| formula | space group | case | theory | remark | result |
|---|---|---|---|---|---|
| BaTb2O4 | Pnma, #62 | at 300 K | r2SCAN meta-GGA | - | lattice thermal conductivity along the a axis within a single 100 nm grain 2.6 W/m-K; lattice thermal conductivity along the b axis within a single 100 nm grain 6.3 W/m-K; c-axis lattice thermal conductivity of a single 100 nm grain 2.3 W/m-K |
| Pnma LaRhO3(001) on F-43m AlAs(110) | - | - | r2SCAN+rVV10 with HSE06 band edges | - | valence band offset Ev(LaRhO3) − Ev(AlAs) -0.92 eV; conduction band offset Ec(LaRhO3) − Ec(AlAs) -0.76 eV |
| Ta2NbB4 | Immm, #71 | - | r2SCAN meta-GGA | - | Ta 5d PDOS per atom integrated over occupied states 4.0; Ta 5d-band center vs. EF (occupied states) -3.76 eV; Nb 4d PDOS per atom integrated over occupied states 4.1; Nb 4d-band center vs. EF (occupied states) -4.42 eV; B 2p PDOS per atom integrated over occupied states 2.5; B 2p-band center vs. EF (occupied states) -5.58 eV |
| Y4Mg3Mn2 | P2/m | - | r2SCAN meta-GGA | - | mean Bader atomic volume of yttrium 22.3 Å3; mean Bader atomic volume of magnesium 24.4 Å3; mean Bader atomic volume of manganese 34.6 Å3 |
| WGe2 | I4/mmm, #139 | - | r2SCAN meta-GGA | - | % change in a per 1% change in cell volume 0.34; per cent change in c-axis length for a unit-cell volume change of 1 per cent 0.33 |
| V5MnSi2 | P-4m2, #115 | -0.75% uniaxial strain along [001] | r2SCAN meta-GGA | - | mean transverse normal strain 0.162 % |
| Rb2AgAsS4 | P-1, #2 | (001) slab, S-terminated, with Rb beneath | r2SCAN+rVV10 | - | outward relaxation of surface S atoms relative to the slab center -0.02 Å |
| Ag3Cu3Ga2 | Pmmm, #47 | - | r2SCAN+SOC | - | DOS near EF (about ±0.2 eV) 0.289 states/eV per atom |
| C10H10Br2O2 | Cc | - | r2SCAN+rVV10 | - | elastic constant C11 17.5 GPa; elastic constant C12 8.8 GPa; elastic constant C13 11.6 GPa; elastic constant C22 23.6 GPa; elastic constant C23 6.8 GPa; elastic constant C33 18.8 GPa |
| Ba2Cu2CoAmO7 | Pmm2, #25 | - | r2SCAN+U | - | D(EF) with spin-orbit interaction 0.19 per eV per atom |
| Hf2ZrNi4Ge2Si2 | Immm, #71 | - | PET-OMat-S (machine-learned potential) | - | polycrystalline shear modulus in the Voigt-Reuss-Hill approximation 91.05 GPa; Young's modulus (Voigt–Reuss–Hill average) 229.3 GPa; VRH Poisson's ratio 0.259; longitudinal sound velocity vl (polycrystalline) 5.523 km/s; transverse acoustic velocity vT in polycrystalline form 3.150 km/s; θD from elastic constants 426.9 K |
| MnSn4Te5 | I4, #79 | at 300 K | r2SCAN+rVV10 | - | lattice thermal conductivity along the a axis within a single 100 nm grain 0.95 W/m-K; lattice thermal conductivity along the b axis within a single 100 nm grain 0.95 W/m-K; c-axis lattice thermal conductivity of a single 100 nm grain 1.2 W/m-K |
| MgTi3N | Cmcm, #63 | - | r2SCAN meta-GGA | - | elastic constant C44 90.3 GPa; elastic constant C55 76.1 GPa; elastic constant C66 26.4 GPa |
| Na2YPuO4 | P2/m, #10 | - | r2SCAN meta-GGA | - | electron effective mass m* 11.00 m_0 |
| cubic Mo(110) contact on orthorhombic BaSiO3(001) | - | - | r2SCAN+rVV10 with HSE06 band edges | this method failed a lab check: a barrier's change between two metals on one substrate | n-type Schottky barrier 2.01 eV; p-type Schottky barrier 4.45 eV |
| Ni7(TeO3)6Cl2 | R-3 | - | r2SCAN+U | - | largest magnetic moment from the spin density integrated over an atomic sphere 1.70 μB |
| CuSnTeO6 | C2/c, #15 | - | r2SCAN+U | - | net spin moment 0.0 Bohr magnetons per atom |
| SrPtZn4 | P-6m2, #187 | - | TM | - | DOS near EF (about ±0.2 eV) 0.526 states/eV per atom |
| Ba2GeBi2 | P2_1/c, #14 | - | r2SCAN+rVV10 | - | ΔE(VB1–VB2) 0.25 eV |
| orthorhombic BaAg2(011)/tetragonal YVO4(100) interface | - | - | r2SCAN+rVV10 | - | shortest nearest-neighbour distance across the interface 2.59 Å; interfacial dipole -2.13 eV |
| Na4GeO3 | Cc | - | HSE06 hybrid DFT | - | theoretical band-gap energy 2.8 eV |
| Mg2ZnSeS2 | Cmc2_1, #36 | - | the RPA on the bulk modulus (on r2SCAN's orbitals) | - | bulk modulus in the random-phase approximation 62.7 GPa |
| BSi2As | I-42d, #122 | -0.5% biaxial strain in the (100) plane | DFT (PBEsol) | without LO-TO splitting | highest-frequency Γ mode without LO–TO splitting 749 1/cm |
| ordered AuIn0.5Ga0.5Te2 | I-42m, #121 | - | HISS | - | V/N 31 Å³/atom |
| MgZr2TiN | P4/mmm, #123 | - | r2SCAN meta-GGA | - | principal EFG component Vzz at the Mg site -0.33 ×10²¹ V/m²; Mg quadrupolar asymmetry parameter ηQ 0.00; absolute value of the nuclear quadrupole coupling constant of magnesium 1.58 MHz; maximum magnesium nuclear quadrupole resonance (NQR) frequency 0.474 MHz; principal EFG component Vzz at the Zr site -11.7 ×10²¹ V/m²; Zr quadrupolar asymmetry parameter ηQ 0.18 |
| NaLiPbSe2 | C2/m, #12 | - | r2SCAN+rVV10 | - | electron effective mass m* (in-plane) 0.22 m_0; electron density-of-states effective mass 0.31 m_0; effective density of states in the conduction band at 300 K 4.3e+18 cm^-3; energy of the next conduction band above the lowest one 0.47 eV; effective mass of holes 1.3 m_0; in-plane hole effective mass m*h,∥ 1.3 m_0 |
| Ba2LaSbO6 | R-3 | Si on Sb's site, in the growth that favours it most | r2SCAN with HSE06 band edges | - | formation energy with the Fermi level at midgap 2.18 eV |
| amorphous Ge35Sb25S40 | - | - | r2SCAN+rVV10 | a learned potential made the glass | density 4.316 g/cm3; elastic modulus 31.791 GPa; average number of nearest neighbors per atom 2.977; average bond distance 2.479 Å; formation energy -0.097 eV per atom |
| beta′-As2Te3 | - | - | r2SCAN+rVV10 | - | As 4s PDOS per atom integrated over occupied states 1.9; centroid of the occupied As 4s PDOS (E_VBM = 0) -10.80 eV; As 4p PDOS per atom integrated over occupied states 3.0; centroid of the occupied As 4p PDOS (E_VBM = 0) -4.20 eV; Te 5s PDOS per atom integrated over occupied states 1.9; centroid of the occupied Te 5s PDOS (E_VBM = 0) -11.16 eV |
| MgZn2O3 | Imm2, #44 | magnesium monovacancy (V_Mg) | HSE06 hybrid DFT | - | transition level ε(0/2+) measured from the VBM 0.47 eV; transition level ε(0/2+) measured down from the CBM 2.73 eV; transition level ε(1-/0) measured from the VBM 1.14 eV; transition level ε(1-/0) measured down from the CBM 2.07 eV; transition level ε(2-/1-) measured from the VBM 1.80 eV; transition level ε(2-/1-) measured down from the CBM 1.41 eV |
| InGaAlP3 | Cc, #9 | (010) slab, 5.9 Å film | DFT (PBEsol) | - | CBM depth below vacuum 4.7 eV |
| SrPdBN | P4/nmm, #129 | - | r2SCAN meta-GGA | - | strontium 4d density of states at the Fermi energy per eV per strontium atom 0.063; palladium 4d density of states at the Fermi energy per eV per palladium atom 0.038; boron 2p density of states at the Fermi energy per eV per boron atom 0.031; nitrogen 2p density of states at the Fermi energy per eV per nitrogen atom 0.014 |